Simulation summary

[HSE] MgHg2Se3 (space group Imm2), Li(Mg) defect: transition level above valence band (0/-1) = 0.03 eV, transition level below conduction band (0/-1) = 0.94 eV
[HSE] Hg2P2Se6 (space group C2/c), Br(Se) defect, site 8f at 0.21 0.11 0.16: transition level above valence band (+1/-1) = 1.31 eV, transition level below conduction band (+1/-1) = 0.59 eV
[HSE] MgCuP (space group Pnma), Li on Mg's site: transition level above valence band (0/-1) = 0.01 eV, transition level below conduction band (0/-1) = 0.48 eV
[r2SCAN+rVV10 with HSE06 band edges] Sr2ZnP2 (space group Cmc2_1), Li(Zn) defect: transition level above valence band (0/-1) = 0.02 eV, transition level below conduction band (0/-1) = 1.52 eV